Pb4HgZnTe6 (P3m1) was studied in SevenNet-l3i5 (machine-learned potential), where its unit-cell volume equals 503.8 Å³ and its number of formula units Z equals 1.